Calculated properties

ZnW2O5Cl4 (space group I-4m2) was studied in r²SCAN+D4, where its volume of the conventional unit cell (Z = 2) equals 463.4 Å³.
Rb2AgIrBr6 (space group R-3m) was studied in r²SCAN+rVV10, where its volume of the conventional unit cell (hexagonal axes, 60 atoms) equals 1798 Å³ and its volume per atom equals 29.97 Å³.
CuNpBr6 (space group C2) was studied in r²SCAN+rVV10, where its volume of the conventional unit cell equals 509.9 Å³ and its number of atoms in the cell equals 16.
SrPd2Ge2 (space group I4/mmm) was studied in PBEsol, where its volume of the conventional unit cell equals 195.0 Å³ and its number of formula units Z equals 2.
NaLi3Al4O8 (space group C2) was studied in PBE, where its volume of the conventional unit cell equals 363.2 Å³, its number of formula units Z equals 2 and its volume per atom equals 11.35 Å³.
InAl3P4 (space group R3m) was studied in rSCAN, where its volume of the conventional unit cell (hexagonal axes) equals 519.8 Å³, its number of formula units Z equals 3 and its volume per atom equals 21.66 Å³.
Within PBEsol, In2STe2 (space group Imm2) is found to have a volume of the conventional unit cell of 318.3 Å³, a number of formula units Z of 2 and a volume per atom of 31.83 Å³.
Li2GeTe3 (space group Imm2) was studied in r2SCAN, where its volume of the conventional unit cell (Z = 2) equals 364.0 Å³.
FrBi4F13 (space group I-4) was studied in r2SCAN, where its volume of the conventional unit cell equals 580.7 Å³ and its number of atoms in the cell equals 36.
TiB3N4 (space group Pm) was studied in PET-OMAD-S (machine-learned potential), where its volume of the conventional unit cell equals 61.43 Å³ and its number of formula units Z equals 1.
Within r2SCAN, T′-Sm2CuO4 is found to have a volume of the conventional unit cell (14 atoms) of 183.1 Å³.
Within r2SCAN, Li2MgCl2Br2 (space group Cmmm) is found to have a volume of the conventional unit cell of 301.1 Å³ and a number of atoms in the cell of 14.
ReB4 (space group P63/mmc) was studied in r2SCAN, where its volume of the conventional unit cell equals 80.10 Å³ and its number of formula units Z equals 2.
C17H13CoN2Se2 (space group P-1) was studied in r²SCAN+rVV10, where its volume of the conventional unit cell (Z = 2) equals 736.4 Å³.
Within Stillinger-Weber (force field), Cd5SeTe4 (space group R3m) is found to have a volume of the conventional unit cell (hexagonal axes) of 980.0 Å³ and a number of formula units Z of 3.
RbYF4 (space group R-3m) was studied in SevenNet-l3i5+D3(BJ) (machine-learned potential), where its volume of the conventional unit cell (hexagonal axes) equals 311.6 Å³, its number of atoms in the cell equals 18 and its volume per atom equals 17.31 Å³.
HfRhPt6 (space group P4/mmm) was studied in r2SCAN, where its volume of the conventional unit cell (8 atoms) equals 124.6 Å³ and its volume per atom equals 15.58 Å³.
C12H14CuN4O5 (space group C2) was studied in r²SCAN+rVV10, where its volume of the conventional unit cell (Z = 2) equals 656.6 Å³.
Within r2SCAN, Ba12Ni7 (space group R-3m) is found to have a volume of the conventional unit cell (hexagonal axes, Z = 3) of 2466 Å³ and a volume per atom of 43.27 Å³.
Within MACE-MPA-0 (machine-learned potential), wurtz-stannite MgCu2SiSe4 is found to have a volume of the conventional unit cell (Z = 2) of 361.5 Å³ and a volume per atom of 22.59 Å³.
PTaC2 (space group P3m1) was studied in PBE+D3(BJ), where its volume of the conventional unit cell equals 156.4 Å³, its number of atoms in the cell equals 12 and its volume per atom equals 13.03 Å³.
Within MACE-MPA-0 (a learned potential that was trained on PBE), at its own relaxed structure and not DFT's, downeyite (SeO2) is found to have a volume of the conventional unit cell of 384.2 Å³ and a number of atoms in the cell of 24.
Within MACE-MPA-0 (machine-learned potential), Pb2HfSnO6 (space group Amm2) is found to have a volume of the conventional unit cell of 288.4 Å³ and a number of formula units Z of 2.
Within r²SCAN+rVV10, C12H4Br4O2 (space group P21/c) is found to have a volume of the conventional unit cell (Z = 2) of 626.1 Å³.
Within r2SCAN, Hf2CrPd9 (space group P4/mmm) is found to have a volume of the conventional unit cell of 186.0 Å³, a number of atoms in the cell of 12 and a volume per atom of 15.50 Å³.
Within rVV10, Hf2TaNbS8 (space group P3m1) is found to have a volume of the conventional unit cell of 255.6 Å³ and a number of formula units Z of 1.
Within SCAN, ordered Si0.625Ge0.375 (space group P-43m) is found to have a volume of the conventional unit cell (8 atoms) of 167.7 Å³.
Within PBE, FeCoNi2 (space group P-3m1) is found to have a volume of the conventional unit cell (4 atoms) of 44.27 Å³.
Pb3ZrTi2O9 (space group P4/mmm) was studied in LDA, where its volume of the conventional unit cell (15 atoms) equals 188.0 Å³ and its volume per atom equals 12.53 Å³.
Within MACE-MPA-0 (machine-learned potential), Mn2CoNi9 (space group P4/mmm) is found to have a volume of the conventional unit cell of 135.6 Å³ and a number of atoms in the cell of 12.
Within PBEsol, K2PbMo2O8 (space group R-3m) is found to have a volume of the conventional unit cell (hexagonal axes) of 645.4 Å³ and a number of formula units Z of 3.
Within r2SCAN, YAg2Al2 (space group P4/nmm) is found to have a volume of the conventional unit cell of 197.8 Å³ and a number of formula units Z of 2.